| Crystal | Space group | Functional | Remark | Energy of mixing from Zr3Ir and Ta3Ir in the Pm-3n structure [meV/atom] |
|---|---|---|---|---|
| Zr3Ta3Ir2 | R32 | HSE06 | doubtful: it includes the strain energy of another functional's geometry | 58.84 |